DFT results

With r²SCAN, we obtain for Al3 Pt1 (space group P2$_{1}$/m) an interband ε2 (3 eV) of 17 and an interband ε2 (5 eV) of 7.1. Calculations on Ag1 Ca2 Cu2 Pd5 (space group P4/mbm) with r²SCAN yield an interband ε2 (0.5 eV) of 28, an interband ε2 (0.75 eV) of 20, an interband ε2 (1 eV) of 30, an interband ε2 (1.25 eV) of 33, an interband ε2 (1.5 eV) of 24 and an interband ε2 (2 eV) of 21. Calculations on TiRhGa2 (space group Cmcm) with r²SCAN yield an interband ε2 (3 eV) of 18 and an interband ε2 (5 eV) of 8.0. With r²SCAN, we obtain for ScTiIr (space group Pnma) an interband ε2 (0.5 eV) of 55, an interband ε2 (0.75 eV) of 28, an interband ε2 (1 eV) of 23, an interband ε2 (1.25 eV) of 22, an interband ε2 (1.5 eV) of 21 and an interband ε2 (2 eV) of 17. Calculations on Se3 Sn1 Tl4 (space group I4/mcm) with r2SCAN+rVV10 yield an interband ε2 (0.5 eV) of 1.8, an interband ε2 (0.75 eV) of 4.7, an interband ε2 (1 eV) of 6.3, an interband ε2 (1.25 eV) of 9.6, an interband ε2 (1.5 eV) of 12 and an interband ε2 (2 eV) of 17. Calculations on Ca4 Pd1 Sn8 (space group Pmm2) with r²SCAN yield an interband ε2 (0.5 eV) of 119, an interband ε2 (0.75 eV) of 70, an interband ε2 (1 eV) of 47, an interband ε2 (1.25 eV) of 30, an interband ε2 (1.5 eV) of 19 and an interband ε2 (2 eV) of 11. With r²SCAN, we obtain for Au6Zn5Ga (space group Cmmm) an interband ε2 (0.5 eV) of 68, an interband ε2 (0.75 eV) of 27, an interband ε2 (1 eV) of 15, an interband ε2 (1.25 eV) of 12, an interband ε2 (1.5 eV) of 15 and an interband ε2 (2 eV) of 16. With r²SCAN, we obtain for Cu1 Si1 (space group Immm) an interband ε2 (3 eV) of 11 and an interband ε2 (5 eV) of 12. Calculations on As1 Ba1 Bi1 Pd2 (space group P2$_{1}$/m) with r²SCAN yield an interband ε2 (3 eV) of 7.6 and an interband ε2 (5 eV) of 7.4. Calculations on Si3 Y2 Zn2 (space group Cmcm) with r²SCAN yield an interband ε2 (3 eV) of 17 and an interband ε2 (5 eV) of 8.3. With r²SCAN, we obtain for Ba1 Ru1 Sn3 (space group I4mm) an interband ε2 (3 eV) of 13 and an interband ε2 (5 eV) of 7.7. Calculations on Hf2Rh5Au (space group Pbam) with r²SCAN yield an interband ε2 (3 eV) of 26 and an interband ε2 (5 eV) of 10.